With HISS+SOC, we obtain for TiV2C (Cmcm) a unit cell volume of 178.4 Å³ and a number of formula units Z of 4. With r²SCAN, we obtain for rhombohedral ThGeMoO7 (No. 160) a unit cell volume (hexagonal axes, Z = 3) of 721.8 Å³ and a volume per atom of 24.06 Å³. With PET-OMat-S+D3(BJ) (machine-learned potential), we obtain for rhombohedral SnRbSb (No. 160) a unit cell volume (hexagonal axes) of 345.7 Å³ and a number of atoms in the cell of 9. Calculations on monoclinic InCaO2I (No. 12) with MACE-MPA-0 (machine-learned potential) yield a unit cell volume (20 atoms) of 427.1 Å³ and a volume per atom of 21.35 Å³. With LAK, we obtain for wurtzite GaN (P63mc) a unit cell volume (4 atoms) of 47.08 Å³. Calculations on monoclinic Ga3V4Ta4Ge (No. 10) with r²SCAN yield a unit cell volume (Z = 1) of 180.9 Å³ and a volume per atom of 15.07 Å³. Calculations on tetragonal Ir5FeSc2B2 (No. 127) with r²SCAN yield a unit cell volume of 265.6 Å³, a number of formula units Z of 2 and a volume per atom of 13.28 Å³. Calculations on tetragonal Mn2Pt7Co3Fe2 (No. 99) with PBEsol yield a unit cell volume (14 atoms) of 188.1 Å³. With PBE, we obtain for SrFe2HfO6 (R3) a unit cell volume (hexagonal axes) of 362.7 Å³, a number of atoms in the cell of 30 and a volume per atom of 12.09 Å³. Calculations on InSb2Se3 (C2/m) with r²SCAN+rVV10 yield a unit cell volume of 694.3 Å³, a number of atoms in the cell of 24 and a volume per atom of 28.93 Å³. With PBE, we obtain for trigonal Zn2CuO3 (No. 156) a unit cell volume of 73.02 Å³ and a number of atoms in the cell of 6. With HSEsol, we obtain for monoclinic SnHgCu2Te2Se2 (No. 5) a unit cell volume (16 atoms) of 424.5 Å³. Calculations on orthorhombic B4NAs3 (No. 25) with PBEsol yield a unit cell volume (Z = 1) of 91.51 Å³. With r²SCAN, we obtain for rhombohedral AuAg3S2 (No. 155) a unit cell volume (hexagonal axes) of 427.3 Å³ and a number of atoms in the cell of 18. With r²SCAN, we obtain for orthorhombic SnY2La2GeO (No. 63) a unit cell volume of 719.9 Å³ and a number of atoms in the cell of 28. Calculations on monoclinic VMg2O3 (No. 12) with CHGNet 0.3.0 (machine-learned potential) (remark: doubtful) yield a unit cell volume of 119.9 Å³ and a number of atoms in the cell of 12. With PBEsol, we obtain for orthorhombic Au4Rh (No. 71) a unit cell volume (10 atoms) of 162.7 Å³. Calculations on rhombohedral AgLi3Nd2 (No. 166) with PBEsol yield a unit cell volume (hexagonal axes) of 397.6 Å³, a number of formula units Z of 3 and a volume per atom of 22.09 Å³. Calculations on trigonal LuYO3 (No. 156) with PET-OMAD-S (machine-learned potential) yield a unit cell volume of 193.6 Å³ and a number of formula units Z of 3. Calculations on orthorhombic lithium perchlorate (No. 62) with r²SCANh yield a unit cell volume (24 atoms) of 281.0 Å³ and a volume per atom of 11.71 Å³. With HSE06, we obtain for monoclinic Ba2GeTe4 (No. 11) a unit cell volume of 542.6 Å³, a number of atoms in the cell of 14 and a volume per atom of 38.76 Å³. Calculations on monoclinic Sn12Au11ReMg6Sc6 (No. 6) with PBEsol yield a unit cell volume (36 atoms) of 795.6 Å³. Calculations on Nb2CrMo3 (R-3m) with r²SCAN yield a unit cell volume (hexagonal axes, Z = 3) of 293.0 Å³. With PBE, we obtain for NaLiSe (Pnma) a unit cell volume of 239.2 Å³, a number of formula units Z of 4 and a volume per atom of 19.93 Å³. With Stillinger-Weber (force field), we obtain for trigonal zinc(II) sulfide (No. 156) a unit cell volume of 395.0 Å³, a number of formula units Z of 10 and a volume per atom of 19.75 Å³. Calculations on monoclinic C4H8Br2CuN2O4 (No. 15) with r²SCAN+rVV10 yield a unit cell volume of 927.4 Å³, a number of atoms in the cell of 84 and a volume per atom of 11.04 Å³. With PBEsol, we obtain for monoclinic AgP3O6 (No. 10) a unit cell volume of 142.5 Å³ and a number of formula units Z of 1. Calculations on monoclinic GeSi4H2Br (No. 12) with r²SCAN+rVV10 yield a unit cell volume of 652.8 Å³ and a number of formula units Z of 4. With r²SCAN+D3(BJ), we obtain for monoclinic NbS2Cl2 (No. 12) a unit cell volume of 432.4 Å³, a number of formula units Z of 4 and a volume per atom of 21.62 Å³. Calculations on hexagonal PbAl5Ba5 (No. 187) with r²SCAN yield a unit cell volume of 360.6 Å³ and a number of atoms in the cell of 11. With r²SCAN, we obtain for rhombohedral BaFr2P2O6 (No. 166) a unit cell volume (hexagonal axes, Z = 3) of 645.5 Å³ and a volume per atom of 19.56 Å³. With r²SCAN, we obtain for Cs2KLaCl6 (Fm-3m) a unit cell volume (Z = 4) of 1513 Å³.